Q: What does r2SCAN+rVV10 give for rhombohedral SrCuIO6 (R3, No. 146)?
A: The formation energy is -1.19 eV per atom.